Zr4PTe5 (space group C2/m) by r²SCAN+rVV10 → real permittivity ε′ at 633 nm 2.6, dielectric loss factor ε″ at 633 nm wavelength 18
YCa6Se8 (space group Fm-3m) by r²SCAN+rVV10 → V/N 27.2 Å3/atom
GeTe2O6 (space group P21/c), Ge_Te, at the defect's most favorable μ limit by r²SCAN with HSE06 band edges (remark: further charges may be stable) → energy of defect formation with the Fermi level at the gap centre 2.51 eV
YSb3S6 (space group P21/m) by HSE06 + SOC → Seebeck coefficient S of the undoped material in its most conductive direction at 900 K -306 μV K⁻¹, thermopower S at 900 K (undoped, direction of second-highest electrical conductivity) -530 μV K⁻¹, intrinsic thermopower along the third most conductive direction at 900 K 361 μV K⁻¹
Ba2Pt6CuSi (space group R-3m) by r2SCAN meta-GGA → Cu quadrupolar coupling magnitude 38.5 MHz, highest-frequency Cu NQR line 19.2 MHz, Vzz at the Si nucleus -4.73 ×10²¹ V/m², EFG asymmetry parameter η at the Si site 0.00
orthorhombic SnTi3 by r2SCAN meta-GGA → computed band gap 0.00 eV
FeMnZrP2 (space group I-4m2) by r2SCAN meta-GGA → Vzz at the Zr nucleus -6.06 ×10²¹ V/m², EFG asymmetry parameter η at the Zr site 0.00, Zr quadrupolar coupling magnitude 25.8 MHz, highest-frequency Zr NQR line 7.74 MHz, Vzz at the Mn nucleus 1.61 ×10²¹ V/m², EFG asymmetry parameter η at the Mn site 0.00
MnLi2Cl4 (space group I-42m) by PBEsol+DMFT → largest long-lived d-shell local moment in the paramagnetic state 4.841 Bohr magnetons, maximum instantaneous local moment of a d shell 4.857 Bohr magnetons
Zn5Hg3S6Se2 (space group P3m1) by r2SCAN meta-GGA (remark: doubtful: the gap is so narrow that the bands may be inverted) → me* 0.08 m₀
Fe4TaTi5 (space group P4/mmm) by r2SCAN meta-GGA → free-carrier plasma energy without interband screening 3.32 eV, lowest bare plasma energy over all polarisations 2.26 eV, lowest plasmon excitation energy 10.43 eV, solar absorptance at zero transmittance 42 %, visible light transmission (VLT) through a 10 nm film 13 %, spectral width of the indefinite-permittivity range 0.00 eV
U2EuCaO8 (space group R-3m) by r2SCAN meta-GGA → μ_0M_s 0.52 T, P(EF) 100 %
RbVOF3 (space group Pbam) by r²SCAN+U → V quadrupolar coupling magnitude 5.36 MHz, highest-frequency V NQR line 1.13 MHz, Vzz at the O nucleus -2.33 ×10²¹ V/m², EFG asymmetry parameter η at the O site 0.56, O quadrupolar coupling magnitude 1.44 MHz, highest-frequency O NQR line 0.410 MHz